First-principles data

r2SCAN predicts that NScTi2 (R-3m) has an elastic constant C13 of 48.19 GPa, an elastic constant C33 of 261.0 GPa, an elastic constant C44 of 31.57 GPa, a Poisson's ratio (Hill average) of 0.288, a longitudinal speed of sound in a polycrystal of 6.938 km/s and a transverse speed of sound in a polycrystal of 3.783 km/s.
r2SCAN gives HfO6SiZn2 (R3) an elastic constant C13 of 147.0 GPa, an elastic constant C44 of 113.3 GPa, a transverse speed of sound in a polycrystal of 3.942 km/s and an elastic Debye temperature of 608.7 K.